First-principles data

- monoclinic MgAs2P2 (P21/c): SCAN+rVV10 (remark: doubtful: it includes the strain energy of another functional's geometry) mixing energy relative to MgP4 and MgAs4 in the P21/c structure 41.01 meV atom⁻¹